Simulation summary

Formula & Space group & Method & Result \\
\hline
trigonal MgBeZn$_{2}$S$_{4}$ & P3m1 & r²SCAN+D3(BJ) & volume of the unit cell (8 atoms) 149.7 Å³ \\
Tl3InTe2 & Cm & PET-OMAD-S (machine-learned potential) & volume of the unit cell 794.5 Å³; number of atoms in the cell 24 \\
klockmannite CuSe & P6$_{3}$/mmc & PBEsol & volume of the unit cell 233.4 Å³; number of atoms in the cell 12; volume per atom 19.45 Å³ \\
rhombohedral Co$_{3}$Nb$_{4}$O$_{13}$ & R3m & PBE+U & volume of the unit cell (hexagonal axes) 916.2 Å³; number of atoms in the cell 60 \\
tetragonal Y$_{4}$AgGa & P4/mmm & r2SCAN & volume of the unit cell (6 atoms) 161.8 Å³ \\
trigonal AgTaF$_{6}$ & P-31c & r2SCAN & volume of the unit cell (16 atoms) 261.4 Å³ \\
tetragonal SrZnCuGe$_{2}$ & I-4m2 & PET-OMAD-S (machine-learned potential) & volume of the unit cell (10 atoms) 187.1 Å³ \\
trigonal CaZn$_{2}$N$_{2}$ & P-3m1 & PBEsol & volume of the unit cell 60.65 Å³; number of formula units Z 1 \\
tetragonal CdHg$_{4}$Se$_{4}$Te & I-4m2 & Stillinger-Weber (force field) & volume of the unit cell 582.0 Å³; number of atoms in the cell 20 \\
Zn4SSeTe2 & C2/m & AM05 & volume of the unit cell 314.0 Å³; number of formula units Z 2 \\
triclinic Pd$_{2}$Sn$_{2}$Te$_{7}$Se & P1 & PBEsol & volume of the unit cell 334.8 Å³; number of formula units Z 1 \\
Rb2Ag2TiSe4 & C222 & PBEsol & volume of the unit cell 500.2 Å³; number of formula units Z 2; volume per atom 27.79 Å³ \\